Crystal & Symmetry & Theory & Remark & Result \\
\hline
YNi5 & P6/mmm & SevenNet-l3i5 (machine-learned potential) & - & cell volume (Z = 1) 81.48 Å³ \\
HfZrN2 & R-3m & r2SCAN & - & cell volume V (hexagonal axes) 142.1 Å³; number of atoms in the cell 12 \\
Ba3Ir4Hg4 & I-43m & r2SCAN & - & unit cell volume 571.8 Å³; number of atoms in the cell 22 \\
AuInTe2 & I-42m & r2SCAN & - & unit cell volume (Z = 4) 558.6 Å³ \\
GaAl2Sb3 & Cmc2_1 & PET-MAD-S 1.6 (machine-learned potential) & - & volume of the unit cell 703.9 Å³; number of formula units Z 4 \\
LuScGa6N8 & C2/m & r2SCAN & - & volume of the conventional unit cell 329.9 Å³; number of formula units Z 2 \\
vacancy-ordered double perovskite Cs2WCl6 & - & PBE & - & conventional cell volume (36 atoms) 1181 Å³; volume per atom 32.80 Å³ \\
Ru3Co5 & Pmm2 & MACE-MPA-0 (machine-learned potential) & - & conventional cell volume (8 atoms) 97.41 Å³ \\
FeO & P42/mmc & PBEsol & not the ground state & unit-cell volume (4 atoms) 38.88 Å³ \\
HfZrNbS6 & P312 & rVV10 & - & cell volume 195.6 Å³; number of formula units Z 1 \\
Y6C2N & C2/m & SevenNet-l3i5 (machine-learned potential) & - & unit-cell volume (Z = 2) 404.7 Å³ \\
PuSb2 & Cmce & PBEsol & - & unit cell volume 623.9 Å³; number of formula units Z 8; volume per atom 25.99 Å³ \\
Na2Cd(SO4)2 & C2/c & r2SCAN & - & conventional cell volume 646.4 Å³; number of formula units Z 4 \\
LiSrSb & Pnma & r2SCAN & - & unit cell volume (12 atoms) 330.6 Å³; volume per atom 27.55 Å³ \\
LaSnSe & P4/nmm & PBEsol & - & cell volume V (Z = 2) 164.2 Å³ \\
Fr2NiF4 & I4/mmm & r2SCAN+U & - & cell volume V (Z = 2) 274.5 Å³ \\